Computed values

SrCu$_2$GaAl$_2$ [Cmcm, #63] by DFT (r2SCAN) => unscreened Drude plasma frequency ħω_p 3.19 eV, minimum unscreened ħω_p over polarizations 1.74 eV, energy of the lowest plasmon mode 13.29 eV, solar absorptance of an opaque sample 42 %, visible light transmittance of a 10 nm film 16 %, energy width ΔE of the hyperbolic window 0.10 eV
HfCo$_4$Al$_8$ [I4/mmm, #139] by DFT (r2SCAN) => unscreened Drude plasma frequency ħω_p 3.32 eV, minimum unscreened ħω_p over polarizations 3.09 eV, energy of the lowest plasmon mode 18.78 eV, plasmonic figure of merit −ε′/ε″ at 633 nm 0.02, solar absorptance of an opaque sample 43 %, visible light transmittance of a 10 nm film 36 %
HfCo$_3$Si$_2$ [P6/mmm, #191] by DFT (r2SCAN) => unscreened Drude plasma frequency ħω_p 4.95 eV, minimum unscreened ħω_p over polarizations 2.88 eV, energy of the lowest plasmon mode 20.88 eV, solar absorptance of an opaque sample 43 %, visible light transmittance of a 10 nm film 26 %, energy width ΔE of the hyperbolic window 0.25 eV
Sr$_2$Rh$_3$PdAs$_4$ [P-4m2, #115] by DFT (r2SCAN) => unscreened Drude plasma frequency ħω_p 4.18 eV, minimum unscreened ħω_p over polarizations 2.86 eV, energy of the lowest plasmon mode 15.80 eV, plasmonic figure of merit −ε′/ε″ at 633 nm 0.48, solar absorptance of an opaque sample 41 %, visible light transmittance of a 10 nm film 44 %
Pt$_4$AlSi [P4/mmm, #123] by DFT (r2SCAN) => unscreened Drude plasma frequency ħω_p 6.33 eV, energy of the lowest plasmon mode 20.51 eV, plasmonic figure of merit −ε′/ε″ at 633 nm 0.35, solar absorptance of an opaque sample 34 %, visible light transmittance of a 10 nm film 20 %, energy width ΔE of the hyperbolic window 0.00 eV
YCuAu$_4$Ga$_2$ [R-3m, #166] by DFT (r2SCAN) => unscreened Drude plasma frequency ħω_p 5.97 eV, minimum unscreened ħω_p over polarizations 4.09 eV, energy of the lowest plasmon mode 12.42 eV, plasmonic figure of merit −ε′/ε″ at 633 nm 1.2, solar absorptance of an opaque sample 29 %, visible light transmittance of a 10 nm film 33 %
CaY$_2$CBi [P4/mmm, #123] by DFT (r2SCAN) => unscreened Drude plasma frequency ħω_p 3.43 eV, minimum unscreened ħω_p over polarizations 3.27 eV, energy of the lowest plasmon mode 13.33 eV, solar absorptance of an opaque sample 59 %, visible light transmittance of a 10 nm film 47 %, energy width ΔE of the hyperbolic window 0.00 eV
Ta$_3$Mo$_2$Au [P4/mmm, #123] by DFT (r2SCAN) => unscreened Drude plasma frequency ħω_p 4.57 eV, minimum unscreened ħω_p over polarizations 4.42 eV, energy of the lowest plasmon mode 14.98 eV, solar absorptance of an opaque sample 41 %, visible light transmittance of a 10 nm film 15 %, energy width ΔE of the hyperbolic window 0.00 eV
ScTa$_6$C$_3$S$_6$ [C2/m, #12] by DFT (r2SCAN) => unscreened Drude plasma frequency ħω_p 3.88 eV, minimum unscreened ħω_p over polarizations 1.20 eV, energy of the lowest plasmon mode 21.96 eV, solar absorptance of an opaque sample 52 %, visible light transmittance of a 10 nm film 47 %, energy width ΔE of the hyperbolic window 0.74 eV
IrPtGe$_4$ [I4$_1$/amd, #141] by DFT (r2SCAN) => unscreened Drude plasma frequency ħω_p 5.20 eV, minimum unscreened ħω_p over polarizations 5.09 eV, energy of the lowest plasmon mode 20.37 eV, plasmonic figure of merit −ε′/ε″ at 633 nm 0.39, solar absorptance of an opaque sample 38 %, visible light transmittance of a 10 nm film 30 %
ScNi5Sb [P4/mmm] by DFT (r2SCAN) => unscreened Drude plasma frequency ħω_p 2.47 eV, minimum unscreened ħω_p over polarizations 2.26 eV, energy of the lowest plasmon mode 14.26 eV, plasmonic figure of merit −ε′/ε″ at 633 nm 0.43, solar absorptance of an opaque sample 37 %, visible light transmittance of a 10 nm film 19 %
ordered In$_{1.75}$Ga$_{0.25}$Bi [C2/m, #12] by r2SCAN+rVV10 => unscreened Drude plasma frequency ħω_p 5.01 eV, minimum unscreened ħω_p over polarizations 3.68 eV, energy of the lowest plasmon mode 11.72 eV, plasmonic figure of merit −ε′/ε″ at 633 nm 0.75, solar absorptance of an opaque sample 27 %, visible light transmittance of a 10 nm film 20 %
Sc$_3$Zr$_3$TaN$_8$ [R-3m, #166] by DFT (r2SCAN) => unscreened Drude plasma frequency ħω_p 4.60 eV, energy of the lowest plasmon mode 1.73 eV, width of the transparency window above the plasmon 1.01 eV, solar absorptance of an opaque sample 57 %, visible light transmittance of a 10 nm film 87 %, energy width ΔE of the hyperbolic window 0.00 eV
Ni$_3$Be$_2$Si$_2$ [R3m, #160] by DFT (r2SCAN) => unscreened Drude plasma frequency ħω_p 5.86 eV, minimum unscreened ħω_p over polarizations 4.86 eV, energy of the lowest plasmon mode 21.03 eV, plasmonic figure of merit −ε′/ε″ at 633 nm 0.72, solar absorptance of an opaque sample 38 %, visible light transmittance of a 10 nm film 41 %
Ta$_6$NbAl [Pm-3, #200] by DFT (r2SCAN) => unscreened Drude plasma frequency ħω_p 3.09 eV, energy of the lowest plasmon mode 20.81 eV, plasmonic figure of merit −ε′/ε″ at 633 nm 0.23, solar absorptance of an opaque sample 34 %, visible light transmittance of a 10 nm film 18 %, absorptive part ε$_2$ of the interband dielectric function averaged from 800 to 2500 nm 73
Ta2AuAl3 [P63/mmc] by DFT (r2SCAN) => unscreened Drude plasma frequency ħω_p 2.64 eV, minimum unscreened ħω_p over polarizations 2.14 eV, energy of the lowest plasmon mode 19.79 eV, solar absorptance of an opaque sample 46 %, visible light transmittance of a 10 nm film 19 %, energy width ΔE of the hyperbolic window 0.00 eV
TaNb3C4 [Cmmm] by DFT (r2SCAN) => unscreened Drude plasma frequency ħω_p 7.09 eV, minimum unscreened ħω_p over polarizations 6.82 eV, energy of the lowest plasmon mode 18.16 eV, plasmonic figure of merit −ε′/ε″ at 633 nm 0.43, solar absorptance of an opaque sample 36 %, visible light transmittance of a 10 nm film 43 %
Mg3Pd2In [P4/mmm] by DFT (r2SCAN) => unscreened Drude plasma frequency ħω_p 6.90 eV, minimum unscreened ħω_p over polarizations 6.82 eV, energy of the lowest plasmon mode 9.26 eV, plasmonic figure of merit −ε′/ε″ at 633 nm 1.4, solar absorptance of an opaque sample 22 %, visible light transmittance of a 10 nm film 27 %
distrontium rhodate (Sr$_2$RhO$_4$) [I4/mmm, #139] by DFT (r2SCAN) => unscreened Drude plasma frequency ħω_p 2.77 eV, minimum unscreened ħω_p over polarizations 0.16 eV, energy of the lowest plasmon mode 1.30 eV, width of the transparency window above the plasmon 0.16 eV, solar absorptance of an opaque sample 71 %, visible light transmittance of a 10 nm film 72 %
Ti$_2$RuCu [P4/mmm, #123] by DFT (r2SCAN) => unscreened Drude plasma frequency ħω_p 4.41 eV, minimum unscreened ħω_p over polarizations 4.22 eV, energy of the lowest plasmon mode 14.98 eV, solar absorptance of an opaque sample 44 %, visible light transmittance of a 10 nm film 20 %, energy width ΔE of the hyperbolic window 0.00 eV
Hf3Ti [Pmm2] by DFT (r2SCAN) => unscreened Drude plasma frequency ħω_p 3.87 eV, energy of the lowest plasmon mode 16.46 eV, solar absorptance of an opaque sample 41 %, visible light transmittance of a 10 nm film 17 %, energy width ΔE of the hyperbolic window 0.00 eV, absorptive part ε$_2$ of the interband dielectric function averaged from 800 to 2500 nm 34
CaRhBi$_2$ [Cmcm, #63] by r2SCAN+rVV10 => unscreened Drude plasma frequency ħω_p 3.50 eV, minimum unscreened ħω_p over polarizations 2.64 eV, energy of the lowest plasmon mode 14.67 eV, solar absorptance of an opaque sample 47 %, visible light transmittance of a 10 nm film 28 %, energy width ΔE of the hyperbolic window 0.00 eV
Na2NiH5 [P4/mmm] by DFT (r2SCAN) => unscreened Drude plasma frequency ħω_p 3.84 eV, minimum unscreened ħω_p over polarizations 1.97 eV, energy of the lowest plasmon mode 3.90 eV, interband transition threshold 6.55 eV, width of the transparency window above the plasmon 2.65 eV, plasmonic figure of merit −ε′/ε″ at 633 nm 1.9
Sr2Zn7Si [P-4m2] by DFT (r2SCAN) => unscreened Drude plasma frequency ħω_p 5.41 eV, minimum unscreened ħω_p over polarizations 3.86 eV, energy of the lowest plasmon mode 11.61 eV, plasmonic figure of merit −ε′/ε″ at 633 nm 0.27, solar absorptance of an opaque sample 31 %, visible light transmittance of a 10 nm film 27 %